Simulation summary

compound, space group, case, functional, remark, result
Ca3O6W, "R-3, no. 148", "O-site C, 18f site at (0.03, 0.19, 0.4)", r²SCAN with HSE06 band edges, further charges may be stable, transition level ε(-/2-) measured from the VBM 3.44 eV; transition level ε(-/2-) measured down from the CBM 1.44 eV
inverse spinel Ga2MgO4, "Imma, no. 74", native O interstitial, DFT-HSE06, further charges may be stable, transition level ε(+/0) measured from the VBM 1.02 eV; transition level ε(+/0) measured down from the CBM 3.53 eV; transition level ε(0/2-) measured from the VBM 3.78 eV; transition level ε(0/2-) measured down from the CBM 0.77 eV
GaAlN2, Pmc21, interstitial Al, DFT-HSE06, -, transition level ε(+/0) measured from the VBM 4.32 eV; transition level ε(+/0) measured down from the CBM 0.06 eV
ordered Hf0.5Zr0.5O2, "Pc, no. 7", "defect pair of Hf-site Y and Hf-site Mg, alloy in an ordered configuration", PBE0, Mg_Hf–Y_Hf(-3) can rearrange into a lower defect; Mg_Hf–Y_Hf can rearrange into a lower defect, transition level ε(-/3-) measured from the VBM 2.02 eV